With DFT (r2SCAN), we obtain for Cs$_2$KMg$_2$H$_7$ in I4/mmm a m*$_{DOS}$ (electrons) of 4.9 mₑ, an electron effective density of states (Nc) at 300 K of 2.7e+20 per cm³, an energy offset of the second conduction band from the first of 0.11 eV, an effective mass of holes of 1.1 mₑ, a density of states effective mass of holes of 3.6 mₑ and a hole effective density of states (Nv) at 300 K of 1.7e+20 per cm³.
With r2SCAN+U, we obtain for MgNiP2O7 in P-1 a B/G of 1.89, a longitudinal speed of sound of 7.55 km s⁻¹, a shear wave velocity of 4.20 km s⁻¹, an average elastic wave velocity v$_m$ of 4.68 km s⁻¹, a T$_D$ of 630 K and a κ$_{ph}$,min of 1.8 W/mK.
Calculations on Sc$_6$C$_2$ON$_2$ in C2/m with DFT (r2SCAN) yield an ε″ (interband, 0.5 eV) of 9.1, an ε″ (interband, 0.75 eV) of 6.9, an ε″ (interband, 1 eV) of 8.4, an ε″ (interband, 1.25 eV) of 9.7, an ε″ (interband, 1.5 eV) of 10 and an ε″ (interband, 2 eV) of 8.7.
Calculations on Ba$_2$CdS$_3$ in Pnma with hybrid DFT (HSE06) yield a calculated VBM–CBM gap of 3.17 eV.
With hybrid DFT (HSE06), we obtain for C$_{18}$H$_{26}$N$_2$O$_{20}$Yb$_2$ in P-1 a calculated VBM–CBM gap of 4.56 eV.
With DFT (r2SCAN), we obtain for LiCa3OsO6 in R-3c an energy offset ΔE to the next same-spin valence band of 0.00 eV.
With r2SCAN+rVV10, we obtain for amorphous Zn51Al35Ga7Mg7 oxide (remark: a learned potential made the glass) a c$_v$ (harmonic, 100 K) of 0.243 J/g·K, a c$_v$ (harmonic, 150 K) of 0.362 J/g·K, a c$_v$ (harmonic, 200 K) of 0.458 J/g·K, a c$_v$ (harmonic, 250 K) of 0.532 J/g·K, a c$_v$ (harmonic, 300 K) of 0.588 J/g·K and a c$_v$ (harmonic, 400 K) of 0.662 J/g·K.
With DFT (r2SCAN), we obtain for Au$_2$S(2 2 1) in Pn-3m a γ$_{surf}$ of 0.56 J/m².
With DFT (r2SCAN), we obtain for Zr$_2$TaIr$_3$ in Immm a worst-axis resistivity scaling figure of merit ρ$_0$ × λ of 57.5 ×10⁻¹⁶ Ω m².
With r2SCAN shifted to the HSE06 gap, we obtain for Be$_2$PN$_3$ in Cmc2$_1$ an E$_{onset}$ (direct absorption, α = 1/μm) of 6.98 eV, a calculated onset–gap separation (E$_{onset}$ − E$_{gap}$) of 0.65 eV, an E$_{onset}$ (direct absorption, α = 10/μm) of 7.56 eV, a direct optical absorption coefficient α at λ = 589 nm of 0.00 per μm and a maximum theoretical PV efficiency for a 0.5-micrometer-thick absorber (direct absorption only) of 0.0 %.
Calculations on La2RhIrGa4 in Amm2 with DFT (r2SCAN) yield a free-carrier plasma frequency of 3.75 eV, an RMS Fermi velocity of 4.18 ×10⁵ m/s, a figure of merit ρ$_{0λ}$ of 15.7 ×10⁻¹⁶ Ω m², a minimum plasma frequency of 3.48 eV, a Drude plasma energy (maximum over directions) of 3.87 eV and a product of resistivity and electron mean free path along the most favourable axis of 14.6 ×10⁻¹⁶ Ω m².
Calculations on Hf$_2$Zr$_4$PtAu$_3$Ni$_2$Al$_6$ in Cm with DFT (r2SCAN) yield an average distance from Pt to its 9 nearest neighbors of 2.753 angstrom and an average distance from Au to its 9 nearest neighbors of 2.796 angstrom.